According to r2SCAN meta-GGA, hexagonal Ti4PbSiC2 in P-6m2 has a volume of the conventional unit cell (Z = 1) of 113.6 Å³ and a volume per atom of 14.20 Å³.
At the PET-OMat-S (machine-learned potential) level, MgHgZn2TeSe3 in Cm shows a volume of the conventional unit cell of 441.7 Å³, a number of atoms in the cell of 16 and a volume per atom of 27.61 Å³.
At the PBE+D3 level, monoclinic LiAg2 in P2/m shows a volume of the conventional unit cell of 94.11 Å³, a number of formula units Z of 2 and a volume per atom of 15.68 Å³.
According to DFT (PBE), cubic Li6OS2 in Fm-3m has a volume of the unit cell of 477.4 Å³, a number of formula units Z of 4 and a volume per atom of 13.26 Å³.
At the rev-vdW-DF2 level, tetragonal Ca2TaIr4Si3 in P-4m2 shows a volume of the conventional unit cell of 176.1 Å³ and a number of atoms in the cell of 10.
According to DFT (PBEsol), orthorhombic BaIn2Al2 in Imm2 has a unit cell volume of 258.6 Å³, a number of atoms in the cell of 10 and a volume per atom of 25.86 Å³.
According to HSE06 hybrid DFT, orthorhombic RhSn12Ge2SbO32 in Fmmm has a unit cell volume (192 atoms) of 2220 Å³ and a volume per atom of 11.56 Å³.
At the r²SCAN+rVV10 level, tetragonal Ba7AgSb2O2 in I4/mmm shows a volume of the unit cell (Z = 2) of 820.1 Å³.
According to rVV10, rhombohedral KAsSeTe in R3m has a cell volume (hexagonal axes) of 362.3 Å³ and a number of formula units Z of 3.
At the r2SCAN meta-GGA level, tetragonal Fr3Ag2F6 in I4/mmm shows a unit cell volume of 484.2 Å³ and a number of formula units Z of 2.
At the DFT (PBEsol) level, orthorhombic ScSnCl5 in Immm shows a unit cell volume (14 atoms) of 415.7 Å³.
According to WC, NbZrN2 in P-6m2 has a unit cell volume of 44.46 Å³ and a number of atoms in the cell of 4.